1. TiRbI3 [P1]: r²SCAN+U+rVV10 unit cell volume 2338 Å³, number of atoms in the cell 60
2. RbCs3Se2 [P-4m2]: r²SCAN+rVV10 cell volume V 282.4 Å³, number of formula units Z 1